crystal & space group & theory & remark & result \\
\hline
CdZnGaAsS$_2$ & #156 & DFT-r2SCAN & - & total spin moment per formula unit 0.00 μB \\
Fe5Co4Ni & P4/m & DFT-PBEsol & another spin order may be lower & total magnetization 21.17 μB per formula unit \\
Y$_5$ZrN$_6$ & #12 & DFT-r2SCAN & - & M$_{tot}$ per f.u. 0.00 μB \\
Hg$_9$O$_8$Cl$_2$ & #2 & r2SCAN+D4 & - & total magnetic moment per formula unit 0.00 μB \\
ZrAgZn & #194 & DFT-PBEsol & - & magnetic moment per formula unit 0.00 μB \\
Ca$_2$TiMnO$_6$ & #123 & DFT (LDA) & another spin order may be lower & magnetic moment per formula unit 3.0 μB \\
Hf$_2$Re$_2$SiH$_5$ & #129 & DFT-r2SCAN & - & net magnetic moment 0.00 μB per formula unit \\
Na3InPa2Te6 & C2/m & r2SCAN+rVV10 & - & total spin moment per formula unit 0.00 μB \\
rubidium manganate(VI) & #12 & r2SCAN+U & the magnetic order is undecided & total magnetization 1.00 μB per formula unit \\
Cs2WSCl5 & I4mm & r2SCAN+U+rVV10 & - & net moment 0.00 μB/formula unit \\
CrMn6GaN2 & P4/mmm & DFT-r2SCAN & - & net moment per formula unit 10.25 μB \\
Ti$_4$Ta$_9$V$_5$Ge$_6$C$_{12}$ & #156 & DFT-r2SCAN & the magnetic order is undecided & magnetic moment 2.5 μB per formula unit \\
TlBi$_2$O$_4$I & #123 & vdW-DF-cx & - & magnetic moment per formula unit 0.00 μB \\
NaTl$_2$VBr$_6$ & #148 & r2SCAN+U+rVV10 & - & net magnetic moment 2.0 μB per formula unit \\
CeTc$_4$P$_2$ & #65 & DFT-PBE & - & total magnetic moment per formula unit 0.31 μB \\
CsFeGeO4 & F-43m & r2SCAN+U+rVV10 & - & net magnetic moment 0.00 μB/formula unit \\
Zn$_2$GeSiP$_4$ & #82 & DFT-r2SCAN & - & magnetic moment 0.00 μB per formula unit \\
Rb$_2$NbSCl$_5$ & #107 & r2SCANh & - & net moment per formula unit 0.00 μB \\
NaLi4Sc6Cr3O6(CO3)10 & P1 & DFT-r2SCAN & - & total magnetic moment 0.00 μB/formula unit \\
CON6 & Pnma & r2SCAN+rVV10 & - & total magnetic moment 0.00 μB per formula unit \\
NaMoTe$_2$ & #166 & DFT-r2SCAN & - & magnetic moment 0.00 μB/formula unit \\
Ti$_{11}$Hg$_2$Pb$_2$B$_{16}$ & #187 & DFT-r2SCAN & - & total magnetic moment 0.00 μB per formula unit \\
ScTiAs & #129 & DFT-r2SCAN & the magnetic order is undecided & M$_{tot}$ per f.u. 0.00 μB \\
NaAuIn$_2$S$_4$ & #121 & DFT-PBEsol & - & total magnetic moment 0.00 μB/formula unit \\